Calculated properties

r²SCAN with spin–orbit coupling predicts that Cu3VSe4 (P-43m) (remark: The undoped crystal's own electrons and holes change the coefficient by 10 μV/K or more up to 10¹⁸ per cm³ at 900 K, and the second set's often at heavier doping and lower temperature too. Those values hang on the gap, and on giving electrons and holes the same relaxation time. r2SCAN usually makes a gap too narrow. HSE06 gives these bands a gap of 1.69 eV) has a undoped carriers of each sign (600 K) of 2.8e+16 per cm³ and a undoped carriers of each sign (900 K) of 1.4e+18 per cm³. r²SCAN with spin–orbit coupling predicts that β-cadmium orthotellurate (remark: The undoped crystal's own electrons and holes change the coefficient by 10 μV/K or more up to 10¹⁸ per cm³ at 900 K, and the second set's often at heavier doping and lower temperature too. Those values hang on the gap, and on giving electrons and holes the same relaxation time. r2SCAN usually makes a gap too narrow. HSE06 gives these bands a gap of 2.44 eV) has a undoped carriers of each sign (900 K) of 3.3e+16 per cm³. r²SCAN with spin–orbit coupling gives beta-tellurium monoiodide (remark: The undoped crystal's own electrons and holes change the coefficient by 10 μV/K or more up to 10¹⁸ per cm³ at 600 K and up to 10¹⁹ at 900 K, and the second set's often at heavier doping and lower temperature too. Those values, of which some even have their sign reversed, hang on the gap, and on giving electrons and holes the same relaxation time. r2SCAN usually makes a gap too narrow) a undoped carriers of each sign (600 K) of 1e+17 per cm³ and a undoped carriers of each sign (900 K) of 2.2e+18 per cm³. HSE06 with spin–orbit coupling predicts that La2BiCuS5 (Pnma) has a undoped carriers of each sign (900 K) of 1.4e+16 per cm³. r²SCAN with spin–orbit coupling gives RuFeTe4 (P2/m, #10) (remark: The undoped crystal's own electrons and holes change the coefficient by 10 μV/K or more up to 10¹⁹ per cm³ at 600 K and up to 10²⁰ at 900 K, and the second set's often at heavier doping and lower temperature too. Those values hang on the gap, and on giving electrons and holes the same relaxation time. r2SCAN usually makes a gap too narrow) a undoped carriers of each sign (300 K) of 1.3e+16 per cm³, a undoped carriers of each sign (600 K) of 2.1e+18 per cm³ and a undoped carriers of each sign (900 K) of 1.8e+19 per cm³. r²SCAN with spin–orbit coupling gives zinc blende cadmium telluride (remark: The undoped crystal's own electrons and holes change the coefficient by 10 μV/K or more up to 10¹⁸ per cm³ at 900 K, and the second set's often at heavier doping and lower temperature too. Those values hang on the gap, and on giving electrons and holes the same relaxation time. r2SCAN usually makes a gap too narrow. HSE06 gives these bands a gap of 1.28 eV) a undoped carriers of each sign (600 K) of 1.1e+15 per cm³ and a undoped carriers of each sign (900 K) of 4.6e+16 per cm³. HSE06 with spin–orbit coupling gives In3ScY2Se6 (C2/m, #12) a undoped carriers of each sign (600 K) of 6e+15 per cm³ and a undoped carriers of each sign (900 K) of 2.5e+17 per cm³. r²SCAN with spin–orbit coupling gives RhZrSb (F-43m, #216) (remark: The undoped crystal's own electrons and holes change the coefficient by 10 μV/K or more up to 10¹⁸ per cm³ at 900 K, and the second set's often at heavier doping and lower temperature too. Those values hang on the gap, and on giving electrons and holes the same relaxation time. HSE06 gives these bands a gap of 1.49 eV) a undoped carriers of each sign (600 K) of 1.3e+15 per cm³ and a undoped carriers of each sign (900 K) of 1.4e+17 per cm³. HSE06 with spin–orbit coupling gives Ga2CuAsTe2 (I-4m2, #119) a undoped carriers of each sign (600 K) of 4.9e+15 per cm³ and a undoped carriers of each sign (900 K) of 1.8e+17 per cm³. HSE06 with spin–orbit coupling gives calcium hexaboride (Pm-3m, #221) a undoped carriers of each sign (300 K) of 1.2e+16 per cm³, a undoped carriers of each sign (600 K) of 1.3e+18 per cm³ and a undoped carriers of each sign (900 K) of 7.9e+18 per cm³. HSE06 with spin–orbit coupling predicts that ZnInAsSe (R3m) has a undoped carriers of each sign (600 K) of 1.1e+15 per cm³ and a undoped carriers of each sign (900 K) of 4.5e+16 per cm³. r²SCAN with spin–orbit coupling predicts that Mg3BN3 (P4/mmm) (remark: The undoped crystal's own electrons and holes change the coefficient by 10 μV/K or more up to 10¹⁸ per cm³ at 600 K and up to 10¹⁹ at 900 K, and the second set's often at heavier doping and lower temperature too. Those values, of which some even have their sign reversed, hang on the gap, and on giving electrons and holes the same relaxation time. r2SCAN usually makes a gap too narrow. HSE06 gives these bands a gap of 1.26 eV) has a undoped carriers of each sign (600 K) of 1.9e+17 per cm³ and a undoped carriers of each sign (900 K) of 2.8e+18 per cm³. HSE06 with spin–orbit coupling predicts that BiSc3S6 (P21/m) has a undoped carriers of each sign (900 K) of 9.8e+14 per cm³. HSE06 with spin–orbit coupling predicts that Ca4Sb2S (I-42d, #122) has a undoped carriers of each sign (900 K) of 5e+15 per cm³. r²SCAN with spin–orbit coupling predicts that Zn3MgTe4 (I-42m, #121) has a undoped carriers of each sign (900 K) of 3.7e+14 per cm³. r²SCAN with spin–orbit coupling predicts that Ag(C4H4N2)(NO2) (C2/c, #15) has a undoped carriers of each sign (900 K) of 1.5e+16 per cm³. r²SCAN with spin–orbit coupling predicts that beta-Na2S2 (P63/mmc) has a undoped carriers of each sign (900 K) of 9.3e+15 per cm³. r²SCAN with spin–orbit coupling gives Sb2SeS2 (Pnma) (remark: The undoped crystal's own electrons and holes change the coefficient by 10 μV/K or more up to 10¹⁸ per cm³ at 600 K and up to 10¹⁹ at 900 K, and the second set's often at heavier doping and lower temperature too. Those values, of which some even have their sign reversed, hang on the gap, and on giving electrons and holes the same relaxation time. r2SCAN usually makes a gap too narrow. HSE06 gives these bands a gap of 0.73 eV) a undoped carriers of each sign (300 K) of 4.6e+14 per cm³, a undoped carriers of each sign (600 K) of 3e+17 per cm³ and a undoped carriers of each sign (900 K) of 3.8e+18 per cm³. HSE06 with spin–orbit coupling predicts that kesterite SnZnCuAgSe4 has a undoped carriers of each sign (600 K) of 9.6e+15 per cm³ and a undoped carriers of each sign (900 K) of 2.4e+17 per cm³. HSE06 with spin–orbit coupling gives indium monofluoride (P4/nmm, #129) a undoped carriers of each sign (300 K) of 5.1e+20 per cm³, a undoped carriers of each sign (600 K) of 5.2e+20 per cm³ and a undoped carriers of each sign (900 K) of 5.4e+20 per cm³. HSE06 with spin–orbit coupling predicts that Ga2MgBa2P4 (C2/m, #12) has a undoped carriers of each sign (600 K) of 2.4e+16 per cm³ and a undoped carriers of each sign (900 K) of 8.6e+17 per cm³. HSE06 with spin–orbit coupling predicts that BiZnBa2As (P21/m, #11) has a undoped carriers of each sign (300 K) of 1.5e+14 per cm³, a undoped carriers of each sign (600 K) of 1.5e+17 per cm³ and a undoped carriers of each sign (900 K) of 2.1e+18 per cm³. r²SCAN with spin–orbit coupling gives SrBa3Ge2 (Ibam, #72) (remark: The undoped crystal's own electrons and holes change the coefficient by 10 μV/K or more up to 10¹⁹ per cm³ at 300 K, up to 10¹⁹ at 600 K and up to 10²⁰ at 900 K, and the second set's often at heavier doping and lower temperature too. Those values, of which some even have their sign reversed, hang on the gap, and on giving electrons and holes the same relaxation time. r2SCAN usually makes a gap too narrow. HSE06 gives these bands a gap of 0.24 eV) a undoped carriers of each sign (300 K) of 6.8e+17 per cm³, a undoped carriers of each sign (600 K) of 6.4e+18 per cm³ and a undoped carriers of each sign (900 K) of 2.2e+19 per cm³. r²SCAN with spin–orbit coupling gives BiSiTe3 (P-31m, #162) (remark: The undoped crystal's own electrons and holes change the coefficient by 10 μV/K or more up to 10¹⁹ per cm³ at 600 K and up to 10¹⁹ at 900 K, and the second set's often at heavier doping and lower temperature too. Those values, of which some even have their sign reversed, hang on the gap, and on giving electrons and holes the same relaxation time. r2SCAN usually makes a gap too narrow. HSE06 gives these bands a gap of 0.34 eV) a undoped carriers of each sign (300 K) of 2.2e+16 per cm³, a undoped carriers of each sign (600 K) of 1e+18 per cm³ and a undoped carriers of each sign (900 K) of 6.2e+18 per cm³.